Computed values

Formula; Space group; Case; Theory; Remark; Result; experimental value
MgZrNi; P4/mbm; -; r²SCAN; -; mean atomic volume 17.5 A^3/atom; -
HfTi3N4; P-6m2; -; GGA-PBEsol; -; "e-ph resistivity at room temperature (I ∥ ab) 30.04 μΩ·cm; phonon contribution to the c-axis resistivity at room temperature 10.63 μΩ·cm; λep 0.376; electronic MFP λe (T = 300 K) 7.523 nm"; -
YC6; Pm-3m; -; GGA-PBE; -; electronic DOS in a window of about ±0.2 eV centered on the Fermi energy 0.277 states/eV per atom; -
NaLiCuSb; F-43m; -; HSE; -; mean atomic volume 18.0 A^3/atom; -
antifluorite rubidium selenide; Fm-3m; under biaxial strain of +2.4% in the (001) plane; r²SCAN; doubtful; hole effective mass (harmonic mean over directions) 2.634 m0; -
PbThI6; P312; -; HSE; -; computed Eg (direct) 4.02 eV; -
cubic K2LiAlF6; Fm-3m; -; r²SCAN; -; high-frequency relative permittivity 2.04; -
La4C2F5; Immm; -; the learned potential PET-MAD, at its own relaxed structure and not DFT's; -; "volume after relaxation with a machine learning potential 18.54 A^3/atom; ML-potential energy of formation for structures optimised with the same potential -2.811 eV/atom; ML-potential decomposition energy (negative if stable, all structures relaxed with the same potential) 81 meV/atom"; -
Sc2Ni4CdPb; P4/mmm; -; r²SCAN; -; enthalpy of formation -0.28 eV/atom; -
Li2SrSn; Fm-3m; -; r²SCAN; -; mean atomic volume 23.1 A^3/atom; -
promethium oxide; R-3c; -; HSE; 4f levels left out; computed band gap Eg 5.39 eV; -
zinc telluride; F-43m; at a pressure of 2 GPa; LAK; -; conduction-band effective mass 0.12 m0; ZnTe (cubic, F-43m) at ambient pressure: electron mass 0.122 m_e
C15b CaMgNi4; -; -; r²SCAN; -; "width of the spectral range with hyperbolic behavior 0.00 eV; C* value in CIELAB colour space 10; L* colour parameter 83; redness (a*) -2; color coordinate b* 10; minimum plasma frequency over polarization directions 3.36 eV"; -
potassium pyrosulfate; P1; -; GGA-PBEsol; -; crystal density 2.31 g/cc; K2S2O7 (C2/c): density 2.512 g/cm³ (298 K)
GeSiC2; P-4m2; ε_[001] = +1%, uniaxial; GW (G₀W₀@PBE); -; computed band gap Eg 2.14 eV; -
IrCu2Al3; Cmmm; -; r²SCAN; -; computed band gap Eg 0.00 eV; -
TlLaCdSe3; R3m; -; r²SCAN; -; static dielectric constant κ 17.8; -
HfTiGe2; P4/mmm; -; GGA-PBEsol; without LO-TO splitting; highest Γ-point phonon frequency 262 1/cm; -
SrPdSb; P-6m2; -; r2SCAN+rVV10; -; "crystal density 6.53 g/cc; decomposition energy ΔEd (compound minus competing phases) -27 meV/atom; E_coh 4.06 eV/atom; total density of states (TDOS) at EF 0.49 per eV per atom"; -
magnesium orthogermanate; Fd-3m; +2.25% equibiaxial strain in (001), other strain components zero; GGA-PBEsol; -; conduction-band effective mass 0.30 m0; -
K2(NO2)I; Cm; -; r²SCAN; -; enthalpy of formation -1.22 eV/atom; -
Ba2Mn3As3F; R-3m; -; r2SCAN+rVV10; -; enthalpy of formation -1.45 eV/atom; -
CaFeNi2B2; P6/mmm; -; r²SCAN; -; "crystal density 5.85 g/cc; E_coh 5.00 eV/atom; total density of states (TDOS) at EF 0.33 per eV per atom"; -
Cs2Tl(BF4)3; P-4m2; -; GGA-PBE; -; net magnetization 0.00 μB/atom; -
Nb2Mo3; R-3m; -; GGA-PBEsol; -; B0 240 GPa; -
Sr(HF)2(HF2)F; Cmce; -; r²SCAN; -; mean atomic volume 10.9 A^3/atom; -
LuAlF6; Fm-3m; -; PBE0; -; net magnetization 0.00 μB/atom; -
WMoN; R3m; on the lattice of TaMoN; GGA-PBEsol; -; computed band gap Eg 0.00 eV; -
Li4IBr3; Pm-3m; -; r²SCAN; doubtful: it includes the strain energy of another functional's geometry; enthalpy of mixing ΔH_mix from the Fm-3m end members LiBr and LiI 22.54 meV/atom; -
NbMo; Pm-3m; -; GGA-PBE; -; "VRH Poisson's ratio 0.338; isotropic aggregate VP 5.864 km/s; polycrystalline shear wave velocity 2.904 km/s; θD^el 378.7 K"; Nb0.5Mo0.5 (alloy, bcc, Im-3m): Debye temperature 380 K (calorimetric)
bismuth bromide; P6_3/mmc; -; HSE; -; computed Eg (direct) 3.83 eV; -
CaMo2B6; P6/mmm; -; GGA-PBE; -; net magnetization 0.00 μB/atom; -